Simulation summary

According to PBEsol+DMFT, Ba2CuNi3P8 (space group P-4m2) has an electronic heat capacity coefficient of 15.71 mJ/(mol K²).

At the DFT (r2SCAN) level, Mg4IrCu3 (space group P4/mmm) shows an energy above the convex hull of 75 meV per atom, an atomisation energy per atom of 3.36 eV/atom, a density of states at the Fermi energy of 0.37 per eV per atom, a bare linear specific-heat coefficient γb of 6.96 mJ/(mol K²), a crystallographic density Dx of 6.63 g/cm3 and a SOC-corrected formation energy of -0.146 eV/atom.

At the PBEsol+DMFT level, Y3CoAlS7 (space group P63) shows an electronic heat capacity coefficient of 36.06 mJ/(mol K²).

At the DFT (r2SCAN) level, Ca4Ag2Sn (space group R-3m) shows an energy above the convex hull of 105 meV per atom, an atomisation energy per atom of 2.87 eV/atom, a density of states at the Fermi energy of 0.28 per eV per atom, a bare linear specific-heat coefficient γb of 4.55 mJ/(mol K²), a crystallographic density Dx of 4.06 g/cm3 and a SOC-corrected formation energy of -0.399 eV/atom.

At the DFT (r2SCAN) level, TiNb5Rh6 (space group Immm) shows an energy above the convex hull of 0.0 meV per atom, an atomisation energy per atom of 6.33 eV/atom, a density of states at the Fermi energy of 0.69 per eV per atom, a bare linear specific-heat coefficient γb of 19.7 mJ/(mol K²) and a crystallographic density Dx of 10.05 g/cm3.

At the PBEsol+DMFT level, Pd4Ni5 (space group I4/mmm) shows an electronic heat capacity coefficient of 183.51 mJ/(mol K²).

According to PBEsol+DMFT, Ta2BeNb3 (space group R-3m) has an electronic heat capacity coefficient of 13.566 mJ/(mol K²).

At the r²SCAN+U+rVV10 level, NaPb2MnCl8 (space group P2/m) shows an energy above the convex hull of 68 meV per atom, a density of states at the Fermi energy of 0.20 per eV per atom, a bare linear specific-heat coefficient γb of 5.6 mJ/(mol K²), a crystallographic density Dx of 3.96 g/cm3 and a SOC-corrected formation energy of -1.343 eV/atom.